DFT results

At the r2SCAN meta-GGA level, CdGa5O8 (F-43m, #216) shows a shear modulus of 53 GPa and a Young's modulus E of 145 GPa.
According to r2SCAN meta-GGA, Ca2Ru2GeSi (P4mm, #99) has a shear modulus of 45.1 GPa, a Young's modulus E of 112 GPa, a Poisson ratio (ν) of 0.24, a density ρ of 5.22 g cm⁻³, a bulk modulus (K) of 65.9 GPa and an A^U of 1.1.
At the r2SCAN meta-GGA level, Sc4Ir5In (P4/mmm, #123) shows a shear modulus of 81.7 GPa, a Young's modulus E of 214 GPa, a Poisson ratio (ν) of 0.31, a density ρ of 12.6 g cm⁻³, a bulk modulus (K) of 185 GPa and an A^U of 0.32.
According to r2SCAN meta-GGA, Zr2Co5AlB2 (P4/mbm, #127) has a shear modulus of 120 GPa, a Young's modulus E of 300 GPa, a Poisson ratio (ν) of 0.25, a density ρ of 7.60 g cm⁻³, a bulk modulus (K) of 204 GPa and an A^U of 0.15.
At the r2SCAN meta-GGA level, Ba3LuIr2O9 (P63/mmc) shows a shear modulus of 53.5 GPa, a Young's modulus E of 142 GPa, a Poisson ratio (ν) of 0.33, a density ρ of 8.65 g cm⁻³, a bulk modulus (K) of 137 GPa and an A^U of 0.24.
According to r2SCAN meta-GGA, Ba4SrAu4 (C2/m, #12) has a shear modulus of 10.3 GPa, a Young's modulus E of 26.9 GPa, a Poisson ratio (ν) of 0.31, a density ρ of 6.58 g cm⁻³, a bulk modulus (K) of 23.2 GPa and an A^U of 0.84.
According to r2SCAN meta-GGA, Pd6B (C2/c, #15) has a shear modulus of 43 GPa and a Young's modulus E of 119 GPa.
According to r²SCAN+rVV10, SrCaYAgHg2O6 (P21/m, #11) has a shear modulus of 22 GPa and a Young's modulus E of 58 GPa.
At the r2SCAN meta-GGA level, Co3NiAlSi3 (P1, #1) shows a shear modulus of 123 GPa and a Young's modulus E of 313 GPa.
At the r2SCAN meta-GGA level, La2Y3S4 (C2/m, #12) shows a shear modulus of 40.9 GPa, a Young's modulus E of 104 GPa, a Poisson ratio (ν) of 0.27, a density ρ of 5.02 g cm⁻³, a bulk modulus (K) of 74.9 GPa and an A^U of 0.68.
At the r²SCAN+rVV10 level, K3V5O14 (P31m) shows a shear modulus of 24 GPa and a Young's modulus E of 63 GPa.
According to r2SCAN meta-GGA, SrW2O7 (P21/c, #14) has a shear modulus of 38 GPa and a Young's modulus E of 97 GPa.
According to r2SCAN meta-GGA, MgMn3O4 (P-43m, #215) has a shear modulus of 32 GPa and a Young's modulus E of 87 GPa.
According to r2SCAN meta-GGA, bcc V has a shear modulus of 30 GPa and a Young's modulus E of 86 GPa. As measured, it has a shear modulus of 46.4 GPa and a Young's modulus of 127.6 GPa (isotropic mean value).
According to r2SCAN meta-GGA, V8C7 (P4332) has a shear modulus of 190 GPa, a Young's modulus E of 458 GPa, a Poisson ratio (ν) of 0.21, a density ρ of 5.71 g cm⁻³, a bulk modulus (K) of 262 GPa and an A^U of 0.03. Experiment gives V8C7 (P4332) a density of 5480 kg/m³ (cubic).
According to r2SCAN meta-GGA, ScZr2NiCu2In3 (Amm2) has a shear modulus of 57.6 GPa, a Young's modulus E of 148 GPa, a Poisson ratio (ν) of 0.29, a density ρ of 7.72 g cm⁻³, a bulk modulus (K) of 116 GPa and an A^U of 2.4.
According to r2SCAN meta-GGA, Rb2PtC2 (P-3m1, #164) has a shear modulus of 17.6 GPa, a Young's modulus E of 46.2 GPa, a Poisson ratio (ν) of 0.31, a density ρ of 4.93 g cm⁻³, a bulk modulus (K) of 28.1 GPa and an A^U of 16.
At the r2SCAN meta-GGA level, InNbSeS (P3m1, #156) shows a shear modulus of 25.4 GPa, a Young's modulus E of 65.1 GPa, a Poisson ratio (ν) of 0.28, a density ρ of 5.92 g cm⁻³ and a bulk modulus (K) of 48.6 GPa.
According to r2SCAN meta-GGA, LaPt2Cu (R-3m, #166) has a shear modulus of 54.9 GPa, a Young's modulus E of 147 GPa, a Poisson ratio (ν) of 0.34, a density ρ of 13.4 g cm⁻³, a bulk modulus (K) of 150 GPa and an A^U of 0.37.
At the r²SCAN+rVV10 level, Cs2Gd6N2Te7 (C2/m) shows a shear modulus of 16.6 GPa, a Young's modulus E of 42.9 GPa, a Poisson ratio (ν) of 0.30, a density ρ of 6.26 g cm⁻³, a bulk modulus (K) of 34.0 GPa and an A^U of 0.60.
At the DFT (PBEsol) level, CaY2O (R-3m, #166) shows a shear modulus of 20.7 GPa and a Young's modulus E of 55 GPa.
According to r2SCAN meta-GGA, Pd5ZnSi (P4/mmm, #123) has a shear modulus of 53.9 GPa, a Young's modulus E of 146 GPa, a Poisson ratio (ν) of 0.36, a density ρ of 9.98 g cm⁻³, a bulk modulus (K) of 171 GPa and an A^U of 0.40.
According to r2SCAN meta-GGA, TiTaVCo3Sn2Bi (Cm, #8) has a shear modulus of 73 GPa and a Young's modulus E of 189 GPa.
According to r²SCAN+rVV10, HgZn2Te3 (Cc, #9) has a shear modulus of 20.5 GPa, a Young's modulus E of 54.1 GPa, a Poisson ratio (ν) of 0.32, a density ρ of 6.57 g cm⁻³, a bulk modulus (K) of 49.1 GPa and an A^U of 0.83.